First-principles data

At the DFT-r2SCAN level, La4 P2 Sb1 Se1 (space group #10) shows an average of the 6 shortest interatomic distances from the Sb site of 3.191 Å.